crystal, space group, case, theory, remark, result, experiment
SrCu2Ga, "R-3m, rhombohedral", -, r²SCAN, -, "constant-volume heat capacity (Cv, 50 K) 40.4 J/(mol K); constant-volume heat capacity (Cv, 100 K) 73.6 J/(mol K); constant-volume heat capacity (Cv, 200 K) 91.6 J/(mol K); constant-volume heat capacity (Cv, 298 K) 96.0 J/(mol K); constant-volume heat capacity (Cv, 600 K) 98.8 J/(mol K); constant-volume heat capacity (Cv, 1000 K) 99.6 J/(mol K)", -
amorphous Hf54Zr33Al13 oxide, -, -, r2SCAN+rVV10, a learned potential made the glass, phonon entropy at 300 K 2.29 k_B per atom; vibrational zero-point energy 70.3 meV/atom, -
UPt3, "P63/mmc, hexagonal", -, r²SCAN, -, distance to the convex hull 0.0 meV/atom; E_coh per atom 6.51 eV/atom; density of states at the Fermi level 1.11 per eV per atom; band-structure Sommerfeld coefficient γ_band 10.44 mJ/(mol K²); calculated density 19.17 g/cm³; formation energy per atom including spin-orbit coupling -0.811 eV/atom, "Sommerfeld coefficient 424 mJ/(mol K²) (normal state, sample with Tc 0.40 K, specific heat), density 19.43 g/cm³ (DO19 type, X-ray density, X-ray diffraction)"
BaAg2SnSe3S, "P1, triclinic", -, r2SCAN+rVV10, -, vib. entropy (50 K) 73.6 J/(mol K); vib. entropy (100 K) 160.8 J/(mol K); vib. entropy (200 K) 277.6 J/(mol K); vib. entropy (298 K) 352.8 J/(mol K); vib. entropy (600 K) 489.6 J/(mol K); vib. entropy (1000 K) 590.4 J/(mol K), -
Ca4HfAs4, "P212121, orthorhombic", -, "PET-MAD, harmonic, on a structure that the potential relaxed and DFT didn't", -, upper edge divided by lower edge of the lowest-frequency gap in the phonon spectrum computed with a machine-learning force field (1 without a gap) 1; zero-point vibrational energy (ZPVE) from a machine-learning interatomic potential 27.8 meV/atom; vibrational entropy at 298 K from a machine-learning potential 326.7 J/(mol K), -
(110)-oriented Pd3CuZn surface, "Cmcm, orthorhombic", film 7.9 angstroms in thickness, PBEsol+DMFT, "doubtful: differences from other cells or methods may come from unequal k-meshes, smearings or other settings", Sommerfeld constant 4.830 mJ/(mol K²), -
yavapaiite-type BaGe(PO4)2, "C2/m, monoclinic", -, r²SCAN, -, "constant-volume heat capacity (Cv, 50 K) 31 J/(mol K); constant-volume heat capacity (Cv, 100 K) 78 J/(mol K); constant-volume heat capacity (Cv, 200 K) 150 J/(mol K); constant-volume heat capacity (Cv, 298 K) 194 J/(mol K); constant-volume heat capacity (Cv, 600 K) 258 J/(mol K); constant-volume heat capacity (Cv, 1000 K) 282 J/(mol K)", -
Ag2InF6, P42/mnm, -, r²SCAN, -, distance to the convex hull 27 meV/atom; E_coh per atom 3.42 eV/atom; density of states at the Fermi level 0.32 per eV per atom; band-structure Sommerfeld coefficient γ_band 6.84 mJ/(mol K²); calculated density 5.42 g/cm³, -
La3Pd13B2, "P6/mmm, hexagonal", -, r²SCAN, -, distance to the convex hull 0.0 meV/atom; E_coh per atom 4.96 eV/atom; density of states at the Fermi level 0.31 per eV per atom; band-structure Sommerfeld coefficient γ_band 13.0 mJ/(mol K²); calculated density 9.75 g/cm³, -
V4CuGa3, "P-4m2, tetragonal", "double counting: fixed, bands: pbesol, kelvin: 600", PBEsol+DMFT at 600 K with a fixed double counting, -, "spectral weight on magnetic ions normalised to the total at the poorer edge of the DMFT energy gap, assigned 0 if there is no gap or a broad band sets it 0.00 %; electronic heat capacity coefficient by DMFT 29.6 mJ/(mol K²)", -
Y2Pd2Pt4Si, "C2/m, monoclinic", -, PBEsol+DMFT, -, Sommerfeld constant 6.552 mJ/(mol K²), -
Fe2Ni8B, "Immm, orthorhombic", -, r²SCAN, -, distance to the convex hull 122 meV/atom; E_coh per atom 4.85 eV/atom; density of states at the Fermi level 0.63 per eV per atom; band-structure Sommerfeld coefficient γ_band 16.4 mJ/(mol K²); calculated density 8.52 g/cm³, -
LaNi2In, "Pmma, orthorhombic", -, r²SCAN, -, distance to the convex hull 4 meV/atom; E_coh per atom 4.33 eV/atom; density of states at the Fermi level 0.51 per eV per atom; band-structure Sommerfeld coefficient γ_band 4.84 mJ/(mol K²); calculated density 7.97 g/cm³, -
Y2CuIn, "Fm-3m, cubic", -, GGA-PBEsol, -, minimum optical phonon frequency ω_min at the Γ point (imaginary modes negative) 41.73 cm-1; αV/3 (300 K) 16.02 ppm/K; CP(T = 300 K) 102.36 J/(mol K); S_298.15 189.64 J/(mol K), -
SnVPt2Se8, P2/m, -, PBEsol+DMFT, -, Sommerfeld constant 46.20 mJ/(mol K²), -
Cu3Sb-based alloy with site fractions of 4/18 Pt on the Cu sublattice and 2/6 Bi on the Sb sublattice, -, -, r²SCAN, it fails the test of stability, volume change on formation from the elements -10.2 %; heat of formation (ΔH_form) -0.00450 eV/atom; formation energy relative to competing phases 0.19 eV/atom, -
BaMg2Al, "Cmcm, orthorhombic", -, r²SCAN, -, distance to the convex hull 44 meV/atom; E_coh per atom 2.39 eV/atom; density of states at the Fermi level 0.60 per eV per atom; band-structure Sommerfeld coefficient γ_band 5.68 mJ/(mol K²); calculated density 2.88 g/cm³, -
InNi4, "Immm, orthorhombic", lattice fixed to that of PtNi4, PBEsol+DMFT, -, Sommerfeld constant 28.950 mJ/(mol K²), -
amorphous Ge0.15P0.12Se0.73, -, -, r2SCAN+rVV10, a learned potential made the glass, phonon entropy at 300 K 4.75 k_B per atom; vibrational zero-point energy 30.2 meV/atom, -
YAu2Al4Si, "P4/nmm, tetragonal", -, r²SCAN, -, distance to the convex hull 0.0 meV/atom; E_coh per atom 4.36 eV/atom; density of states at the Fermi level 0.18 per eV per atom; band-structure Sommerfeld coefficient γ_band 3.52 mJ/(mol K²); calculated density 6.97 g/cm³; formation energy per atom including spin-orbit coupling -0.641 eV/atom, -
Ca2PuN2, "R-3m, rhombohedral", -, r2SCAN+rVV10, -, distance to the convex hull 13 meV/atom; E_coh per atom 4.74 eV/atom; density of states at the Fermi level 0.38 per eV per atom; band-structure Sommerfeld coefficient γ_band 4.45 mJ/(mol K²); calculated density 5.97 g/cm³; formation energy per atom including spin-orbit coupling -1.217 eV/atom, -
La3RhC4, "P-1, triclinic", -, PBEsol+DMFT, -, Sommerfeld constant 4.568 mJ/(mol K²), -
Fe2Ni5Rh4, "C2/m, monoclinic", -, r²SCAN, -, distance to the convex hull 57 meV/atom; E_coh per atom 4.98 eV/atom; density of states at the Fermi level 0.83 per eV per atom; band-structure Sommerfeld coefficient γ_band 21.6 mJ/(mol K²); calculated density 10.1 g/cm³, -
TiMoSi2, Pmm2, -, PBEsol+DMFT, -, Sommerfeld constant 4.636 mJ/(mol K²), -
Zr5Mn, C2/m, -, r²SCAN, -, distance to the convex hull 119 meV/atom; E_coh per atom 5.20 eV/atom; density of states at the Fermi level 1.32 per eV per atom; band-structure Sommerfeld coefficient γ_band 18.72 mJ/(mol K²); calculated density 6.52 g/cm³, -
InGeTe2, "R-3m, rhombohedral", -, r2SCAN+rVV10, -, distance to the convex hull 91 meV/atom; E_coh per atom 3.12 eV/atom; density of states at the Fermi level 0.38 per eV per atom; band-structure Sommerfeld coefficient γ_band 3.60 mJ/(mol K²); calculated density 6.60 g/cm³; formation energy per atom including spin-orbit coupling -0.188 eV/atom, -
amorphous Ge11Te71Se18, -, -, r2SCAN+rVV10, a learned potential made the glass, phonon entropy at 300 K 5.87 k_B per atom; vibrational zero-point energy 19.4 meV/atom, -
YFe2GeP, I4mm, +1.2% uniaxial strain along [110], PBEsol+DMFT, -, Sommerfeld constant 7.745 mJ/(mol K²), -
Ba2Pd6AlB, "R-3m, rhombohedral", -, r²SCAN, -, distance to the convex hull 89 meV/atom; E_coh per atom 4.43 eV/atom; density of states at the Fermi level 0.42 per eV per atom; band-structure Sommerfeld coefficient γ_band 9.8 mJ/(mol K²); calculated density 8.06 g/cm³, -
Ti2Al3, "Fdd2, orthorhombic", -, PBEsol+DMFT, -, Sommerfeld constant 7.680 mJ/(mol K²), -
C4H4BrN2NaO3, "C2/c, monoclinic", -, r2SCAN+rVV10, -, vib. entropy (50 K) 28 J/(mol K); vib. entropy (100 K) 78 J/(mol K); vib. entropy (200 K) 159 J/(mol K); vib. entropy (298 K) 222 J/(mol K); vib. entropy (600 K) 375 J/(mol K); vib. entropy (1000 K) 522 J/(mol K), -
beta-BaZn2P2, -, -, r²SCAN, -, "constant-volume heat capacity (Cv, 50 K) 43.0 J/(mol K); constant-volume heat capacity (Cv, 100 K) 80.0 J/(mol K); constant-volume heat capacity (Cv, 200 K) 109.0 J/(mol K); constant-volume heat capacity (Cv, 298 K) 117.0 J/(mol K); constant-volume heat capacity (Cv, 600 K) 122.5 J/(mol K); constant-volume heat capacity (Cv, 1000 K) 124.0 J/(mol K)", -